Within r2SCAN with HSE06 band edges, Ni on Zr's site in K2ZrGe2O7 [C2/c] is found to have an unpaired electron count at charge -4 of 2.
orthorhombic At<sub>3</sub>Y [Cmcm, orthorhombic] was studied in r2SCAN+rVV10 (remark: doubtful: it includes the strain energy of another functional's geometry), where its enthalpy of formation equals -1.59 eV atom⁻¹.
trigonal Ge<sub>4</sub>Si<sub>3</sub>Sn [P3m1, trigonal] (P = 1 GPa) was studied in CHGNet 0.3.0 (machine-learned potential) (remark: without LO-TO splitting), where its maximum zone-center phonon frequency (no LO-TO splitting) equals 317 cm⁻¹.
YZr3 [P63/mmc] was studied in DFT (r2SCAN), where its principal component of the electric field gradient at the yttrium site equals 6.31 ×10²¹ V/m², its asymmetry parameter of the electric field gradient at Y equals 0.00, its principal component of the electric field gradient at the zirconium site equals 5.18 ×10²¹ V/m², its asymmetry parameter of the electric field gradient at Zr equals 0.44, its magnitude of the Zr quadrupole coupling constant equals 22.1 MHz and its highest ν<sub>NQR</sub>(Zr) equals 6.39 MHz.
monoclinic KO<sub>8</sub>P<sub>2</sub>Pu [C2/m, monoclinic] was studied in DFT (r2SCAN), where its magnetization M equals 0.25 μB/atom.
Within r2SCAN+rVV10, monoclinic Ba<sub>3</sub>Sb<sub>4</sub>Se<sub>9</sub> [P2<sub>1</sub>/c, monoclinic] is found to have an enthalpy of formation of -1.12 eV atom⁻¹.
A Sr-on-Ca antisite defect (Sr<sub>Ca</sub>) in cubic Ca<sub>3</sub>O<sub>4</sub>Sr [Pm-3m, cubic] (at the defect's most favorable μ limit) was studied in r2SCAN with HSE06 band edges, where its formation energy in the 0 charge state with the Fermi level at the valence band maximum equals 0.03 eV.
Within r2SCAN+rVV10, orthorhombic CsMgPuSe<sub>3</sub> [Cmcm, orthorhombic] is found to have a DOS effective mass m<sub>d</sub>* of the conduction band of 18 m0, a N<sub>C</sub> (300 K) of 2e+21 per cm³, a separation between the lowest conduction band and the next one of the same spin of 0.00 eV, a m*<sub>DOS</sub>,h of 27 m0, a 300 K effective density of valence-band states N<sub>V</sub> of 3.5e+21 per cm³ and a ΔE to next VB (same spin) of 0.00 eV.
MgPdIn5 [P4/mmm] was studied in DFT (r2SCAN), where its DOS at E<sub>F</sub> equals 0.39 per eV per atom.
Within r2SCAN+rVV10, Tl2NpPu2S6 [C2/m] is found to have a 300 K effective density of valence-band states N<sub>V</sub> of 1.5e+21 per cm³, a ΔE to next VB (same spin) of 0.01 eV and an energy distance to the opposite-spin VBM of 0.94 eV.
Within DD-RSH-CAM, interstitial N in P4ON6 [Pnnm] is found to have a (+1/0) level relative to the valence band maximum of 2.31 eV, a (+1/0) level's depth below the conduction band minimum of 5.42 eV, a (0/-1) level relative to the valence band maximum of 4.23 eV and a (0/-1) level's depth below the conduction band minimum of 3.50 eV.
Within r2SCAN with HSE06 band edges, a N-on-S substitution (N<sub>S</sub>) in rhombohedral Cu<sub>3</sub>STe<sub>3</sub>V [R3m, rhombohedral] is found to have a (0/-1) level relative to the valence band maximum of 0.06 eV and a (0/-1) level's depth below the conduction band minimum of 0.99 eV.
tetragonal NaO<sub>4</sub>PrTi [P4/nmm, tetragonal] was studied in DFT (r2SCAN), where its avg. Bader charge (Na) equals 0.89 e, its avg. Bader charge (Pr) equals 2.19 e, its avg. Bader charge (Ti) equals 2.27 e and its avg. Bader charge (O) equals -1.34 e.
tetragonal Nb<sub>4</sub>Rh<sub>5</sub>Ti [P4/mmm, tetragonal] was studied in DFT (r2SCAN), where its plasma energy equals 5.91 eV, its rms band velocity at the Fermi level equals 5.40 ×10⁵ m/s, its figure of merit ρ<sub>0λ</sub> equals 8.08 ×10⁻¹⁶ Ω m², its lowest plasma frequency ω<sub>p</sub> equals 5.18 eV, its maximum Drude plasma frequency equals 6.24 eV and its best-axis ρλ equals 7.27 ×10⁻¹⁶ Ω m².
Within r2SCAN+rVV10 shifted to the HSE06 gap, monoclinic AlSe<sub>3</sub>Y [Cm, monoclinic] is found to have a theoretical absorption edge offset above E<sub>g</sub> of 0.39 eV, a direct absorption onset at α = 10 μm⁻¹ of 3.56 eV, a direct contribution to the absorption coefficient at 589 nm of 0.00 per μm and an ideal PCE at 0.5 μm absorber thickness (direct transitions only) of 11.6 %.
Within hybrid DFT (HSE06), monoclinic BaMgO<sub>7</sub>Si<sub>2</sub>Sr [P2<sub>1</sub>, monoclinic] is found to have a theoretical minimum direct band gap of 6.43 eV and a theoretical band gap with SOC of 6.30 eV.
orthorhombic Ag<sub>4</sub>Ge<sub>2</sub>Sr [Cmmm, orthorhombic] was studied in DFT (r2SCAN), where its Sr 4d partial density of states at the Fermi level per eV per Sr atom equals 0.35, its Ag 4d partial density of states at the Fermi level per eV per Ag atom equals 0.057, its Ge 4s partial density of states at the Fermi level per eV per Ge atom equals 0.062 and its Ge 4p partial density of states at the Fermi level per eV per Ge atom equals 0.47.
tetragonal Co<sub>3</sub>PdSc<sub>4</sub> [P4/mmm, tetragonal] was studied in DFT (r2SCAN), where its 11 component of the elastic stiffness tensor in Voigt notation equals 184 GPa, its 12 component of the elastic stiffness tensor in Voigt notation equals 64.5 GPa, its 13 component of the elastic stiffness tensor in Voigt notation equals 61.4 GPa, its 33 component of the elastic stiffness tensor in Voigt notation equals 191 GPa, its 44 component of the elastic stiffness tensor in Voigt notation equals 59.2 GPa and its 66 component of the elastic stiffness tensor in Voigt notation equals 65.3 GPa.
Within DFT (r2SCAN), orthorhombic O<sub>12</sub>RbTa<sub>3</sub>Te<sub>2</sub> [Pbcm, orthorhombic] is found to have an energy above the convex hull of 0.0 meV per atom, a cohesion energy of 5.92 eV atom⁻¹, a theoretical density of 6.83 g/cm³ and a formation energy with SOC of -2.397 eV atom⁻¹.
Within DD-r2SCANH with spin-orbit coupling, tetragonal O<sub>8</sub>SnZr<sub>3</sub> [I-42m, tetragonal] is found to have a theoretical VBM–CBM gap of 6.25 eV.
triclinic C<sub>6</sub>H<sub>18</sub>Cl<sub>3</sub>InO<sub>3</sub>S<sub>3</sub> [P-1, triclinic] was studied in r2SCAN+rVV10, where its electron effective mass along an axis tilted 19 degrees from [1−10] equals 3.6 m0, its electron effective mass along an axis tilted 8 degrees from [101] equals 10 m0 and its electron effective mass along an axis tilted 12 degrees from [11−1] equals 13 m0.
trigonal Br<sub>9</sub>K<sub>3</sub>LiMn<sub>2</sub> [P-3m1, trigonal] was studied in r2SCAN+U+rVV10, where its plasma energy equals 0.97 eV, its rms band velocity at the Fermi level equals 3.04 ×10⁵ m/s, its figure of merit ρ<sub>0λ</sub> equals 164 ×10⁻¹⁶ Ω m², its lowest plasma frequency ω<sub>p</sub> equals 0.68 eV, its maximum Drude plasma frequency equals 1.08 eV and its best-axis ρλ equals 134 ×10⁻¹⁶ Ω m².
Within hybrid DFT (HSE06), a missing O atom complexed with interstitial H (V<sub>O</sub>–H<sub>i</sub>) in alpha-alumina [R-3c, rhombohedral] is found to have a binding energy for (V<sub>O</sub>–H<sub>i</sub>)[+3] formed from V<sub>O</sub>[+2] + H<sub>i</sub>[+1] (energy released on pairing) of -0.06 eV, a binding energy for (V<sub>O</sub>–H<sub>i</sub>)[-1] formed from V<sub>O</sub>[0] + H<sub>i</sub>[-1] (energy released on pairing) of 0.47 eV and a binding energy for (V<sub>O</sub>–H<sub>i</sub>)[-3] formed from V<sub>O</sub>[-2] + H<sub>i</sub>[-1] (energy released on pairing) of 0.63 eV.
monoclinic NdPaS<sub>6</sub>Sr<sub>2</sub> [P2<sub>1</sub>/c, monoclinic] was studied in hybrid DFT (HSE06) (remark: 4f levels left out), where its theoretical minimum direct band gap equals 3.16 eV, its theoretical band gap with SOC equals 2.92 eV and its theoretical E<sub>g</sub>^dir (with SOC) equals 2.92 eV.